Simulation summary

Crystal & Symmetry & System & Theory & Average κ_lat (r2SCAN+vdW, 300 K) [W/mK] & Lowest principal lattice thermal conductivity at 300 K from the phonon Boltzmann equation with r2SCAN force constants [W/mK] & Ratio of κL in the most conductive direction to that in the least conductive at 300 K (Boltzmann transport, r²SCAN) & Mean relative phonon linewidth at 300 K (BTE, r2SCAN) [%] & Fraction of the phonon thermal conductivity carried by interband tunneling at 300 K (r2SCAN BTE) [%] \\
\hline
monoclinic Al1 S3 Si1 & No. 12 & temperature: 300 & Boltzmann equation in r2SCAN+rVV10 & 13.2 & 2.87 & 6.93 & 1.11 & 2.14 \\
monoclinic Be2 Mg1 Te3 & No. 9 & temperature: 300 & Boltzmann equation in r2SCAN+rVV10 & 15.4 & 14.81 & 1.08 & 0.53 & 0.80 \\